Calculated properties

NbFeNiRu (Pmmm, #47) by DFT (r2SCAN) => unscreened Drude plasma energy 4.92 eV, minimum unscreened plasma energy over polarizations 4.66 eV, lowest plasmon frequency 14.83 eV, solar absorptance at zero transmittance 37 %, VLT (10 nm film) 9 %, hyperbolic window width 0.00 eV
Nb₃Mo₂Ru₂Ga₂ (I4/mmm, #139), spin-orbit: if heavy by DFT (r2SCAN) => electrical resistivity due to phonon scattering at 300 K in the direction of highest conductivity (r²SCAN plus any spin-orbit coupling correction) 20.54 μΩ-cm, resistivity anisotropy ρ_max/ρ_min (r2SCAN, with any spin-orbit correction) 5.38, ρ_ph(77 K) from Ziman's formula (r2SCAN, with any SOC correction) 3.46 μΩ-cm, r2SCAN phonon-limited temperature coefficient of resistivity α at 300 K with any correction for spin-orbit coupling 0.375 % per K, Drude momentum relaxation time of electrons at 300 K in r2SCAN, with any spin-orbit coupling correction included 13.4 fs, bare plasma frequency from the r2SCAN functional, after any correction for spin-orbit effects 3.60 eV